{"compound": "CrZn", "space_group": "P4/nmm, #129", "system": "up-down-up-down spin configuration", "method": "PBEsol", "volume [Å³ per atom]": 12}
{"compound": "CsRbAgSb", "space_group": "Ama2, #40", "system": "under biaxial strain of -1.5% in the (001) plane", "method": "r²SCAN", "calculated band gap [eV]": 1.6}
{"compound": "Ir₂InO₆", "space_group": "P3̄1m, #162", "system": "neutral Heᵢ defect, 27-atom supercell", "method": "r²SCAN", "density of states within about 0.4 eV of the Fermi level [states/eV per atom]": 0.459, "spin polarisation near the Fermi level [%]": -40.54, "net spin moment of the cell [μB]": 8.999, "largest spin moment on one atom [μB]": 0.734}
{"compound": "Ag₂PdSnF₈(110) slab", "space_group": "P1̄, #2", "system": "outermost layer F, subsurface F and F", "method": "r²SCAN", "outer atoms move out from slab middle (F) [Å]": -0.05}
{"compound": "Sr₄Zr₃TiO₁₂", "space_group": "P1̄, #2", "system": "V(Ti) defect", "method": "r2SCAN with HSE06 band edges", "transition level above valence band (+4/+3) [eV]": 0.22, "transition level below conduction band (+4/+3) [eV]": 4.02, "transition level above valence band (0/-4) [eV]": 1.57, "transition level below conduction band (0/-4) [eV]": 2.66}
{"compound": "Fr₂TlCeF₆", "space_group": "Fm3̄m, #225", "method": "r2SCAN+U", "net moment [μB per atom]": 0.1}
{"compound": "LaNi₉Si₃", "space_group": "C2/m, #12", "method": "r²SCAN", "electrons per atom (filled shells, Si 3p)": 3.1, "band centre from the Fermi level (filled shells, Si 3p) [eV]": -4.87}
{"compound": "Na₆At₅Cl", "space_group": "C2/m, #12", "method": "r2SCAN+rVV10", "energy above hull [meV/atom]": 26, "density [g/cm³]": 5.07, "formation energy with spin-orbit coupling [eV/atom]": -1.285}
{"compound": "HfNi₃", "space_group": "Pmmn, #59", "method": "HSE06", "calculated band gap [eV]": 0.0}
{"compound": "CaBi₂HfO₆", "space_group": "R3, #146", "system": "V(Ca) defect, optimal growth conditions for forming the defect", "method": "r2SCAN with HSE06 band edges", "formation energy with Fermi level at valence band top (charge -2) [eV]": 4.74}
{"compound": "wurtzite GaN", "space_group": "P6₃mc, #186", "system": "Ca(Ga)-S(N) complex", "method": "r²SCAN", "transition level above valence band (+1/0) [eV]": -0.04}
{"compound": "YNbPt₂Sn₂", "space_group": "Pmn2₁, #31", "system": "n-type carriers", "method": "HSE06+SOC", "Seebeck coefficient at 600 K (doping 1e+18 per cm³) [μV/K]": -634, "Seebeck coefficient at 600 K (doping 1e+19 per cm³) [μV/K]": -437, "Seebeck coefficient at 600 K (doping 1e+20 per cm³) [μV/K]": -248, "Seebeck coefficient at 600 K (doping 1e+21 per cm³) [μV/K]": -103}
{"compound": "α-Hf₂O(PO₄)₂", "system": "for T = 600 K", "method": "r²SCAN", "lattice thermal conductivity [W/(m K)]": 2.9, "isotopically pure lattice thermal conductivity [W/(m K)]": 2.9, "lattice thermal conductivity in 100 nm grains [W/(m K)]": 2.4, "lattice thermal diffusivity [mm²/s]": 1.1, "isochoric heat capacity [MJ/(m³ K)]": 2.75, "heat capacity weighted anharmonic linewidth percent of frequency": 4.0}
{"compound": "Bi₃ScCr₂O₁₂", "space_group": "C2/c, #15", "method": "r²SCAN", "energy above hull [meV/atom]": 0.0, "cohesive energy [eV/atom]": 4.83, "density [g/cm³]": 6.49, "formation energy with spin-orbit coupling [eV/atom]": -1.867}
{"compound": "Ti₂AlO", "space_group": "P6₃/mmc, #194", "method": "r²SCAN", "plasma frequency [eV]": 2.87, "rms Fermi velocity [×10⁵ m/s]": 2.61, "resistivity times mean free path [×10⁻¹⁶ Ω m²]": 16.8, "lowest plasma frequency [eV]": 2.19, "highest plasma frequency [eV]": 3.15, "resistivity times mean free path along best axis [×10⁻¹⁶ Ω m²]": 13.4}
{"compound": "BaB₂Se₄", "space_group": "Cc, #9", "system": "for T = 600 K", "method": "r2SCAN+rVV10", "cubic forces at classical thermal displacements percent of harmonic": 22, "four phonon percent of heat carrying phonons scattering": 23, "tunnelling percent of conductivity": 33}
{"compound": "Sr₂ZnAsN", "space_group": "P2₁/m, #11", "system": "for T = 300 K", "method": "r²SCAN", "median speed (heat carriers along the worst direction) [km/s]": 1.6, "median lifetime (heat carriers along the worst direction) [ps]": 14}
{"compound": "Hf₃Co₂Rh", "space_group": "P4/mmm, #123", "method": "r²SCAN", "log moment slope with log volume": 1.45, "hydrostatic bulk modulus [GPa]": 163}
{"compound": "Ba₂SrAlGe₂", "space_group": "Ibam, #72", "method": "r²SCAN", "resistivity times mean free path along worst axis [×10⁻¹⁶ Ω m²]": 183, "spin polarisation of current [%]": 82}
{"compound": "TiMo₃As₄", "space_group": "Pm, #6", "method": "r²SCAN", "electrons per atom (filled shells, Ti 3d)": 2.9, "band centre from the Fermi level (filled shells, Ti 3d) [eV]": -2.30, "electrons per atom (filled shells, Mo 4d)": 5.4, "band centre from the Fermi level (filled shells, Mo 4d) [eV]": -2.87, "electrons per atom (filled shells, As 4s)": 1.5, "band centre from the Fermi level (filled shells, As 4s) [eV]": -11.92}
{"compound": "AcOI", "space_group": "Imm2, #44", "method": "r2SCAN+rVV10", "energy of formation [eV per atom]": -3.0}
{"compound": "Mg₃Pd₂PtGa₃", "space_group": "P6̄2m, #189", "method": "r²SCAN", "width of hyperbolic range [eV]": 0.00, "mean interband ε2 from 800 to 2500 nm": 71}
{"compound": "KRb₃Cl₄F₄", "space_group": "Amm2, #38", "system": "shear strain of +1.8% between the [001] and [100] directions", "method": "PBEsol", "energy relative to the unstrained cell [meV/atom]": 0.097, "shear stress [GPa]": 0.073}
{"compound": "KCuHfS₃", "space_group": "Cmcm, #63", "system": "valence-band holes", "method": "HSE06+SOC", "Seebeck coefficient at 300 K (doping 1e+18 per cm³) [μV/K]": 515, "Seebeck coefficient at 300 K (doping 1e+19 per cm³) [μV/K]": 319, "Seebeck coefficient at 300 K (doping 1e+20 per cm³) [μV/K]": 136, "Seebeck coefficient at 300 K (doping 1e+21 per cm³) [μV/K]": 35}
{"compound": "YCuSi", "space_group": "P4/nmm", "system": "Ga substituting for Si, 1 in 8", "method": "r²SCAN", "density of states within about 0.4 eV of the Fermi level [states/eV per atom]": 0.376}
{"compound": "CdZn₃Se₂Te₂", "space_group": "Pm, #6", "system": "under biaxial strain of -1.2% in the (010) plane", "method": "r²SCAN", "lowest optical phonon at the zone centre (negative if imaginary) [cm⁻¹]": 39.05}
{"compound": "C8H14Cl2N2O2Pd", "space_group": "P-1", "method": "r2SCAN+rVV10", "calculated band gap [eV]": 2.7}
{"compound": "MnTi(PO4)2", "space_group": "R3", "method": "HSE06", "calculated least direct gap [eV]": 2.27}
{"compound": "Bi₂O₂S", "space_group": "Pnnm, #58", "method": "r2SCAN+SOC", "valence spin splitting [meV]": 0.00, "valence spin splitting coefficient α [eV Å]": 0.00, "conduction spin splitting [meV]": 0.00, "conduction spin splitting coefficient α [eV Å]": 0.00}
{"compound": "Pd₂Pt₅Cu₂", "space_group": "C2/m, #12", "method": "r²SCAN", "unscreened plasma energy of free electrons [eV]": 4.56, "least unscreened plasma energy over polarisations [eV]": 3.79, "plasmonic quality −ε1/ε2 at 633 nm": 0.87, "sunlight absorbed by an opaque piece [%]": 25, "daylight through a 10 nm film [%]": 20, "width of hyperbolic range [eV]": 0.00}
{"compound": "La₂ZnIn", "space_group": "Fm3̄m, #225", "method": "r²SCAN", "elastic constant (C11) [GPa]": 62.2, "elastic constant (C12) [GPa]": 41.6, "elastic constant (C44) [GPa]": 31.6}
{"compound": "Zn₂Ge₂P₃Sb", "space_group": "C2, #5", "system": "uniaxial strain ε = -1.2% along [010]", "method": "PBEsol", "volume [Å³ per atom]": 21}